Within r2SCAN+rVV10, I4/mmm Ca4P2O(001) on Fd-3m Si(111) is found to have a shortest interatomic distance across the interface of 2.38 Å.

Al4 Ba1 Ca1 O8 (Imm2) was studied in r²SCAN (remark: signs depend on the cell's orientation), where its electronic contribution to the Pockels coefficient r$_{51}$ equals -0.19 pm/V, its electronic contribution to the Pockels coefficient r$_{13}$ equals -0.19 pm/V, its electronic contribution to the Pockels coefficient r$_{42}$ equals -0.21 pm/V, its electronic contribution to the Pockels coefficient r$_{33}$ equals 0.23 pm/V and its electronic contribution to the Pockels coefficient r$_{23}$ equals -0.21 pm/V.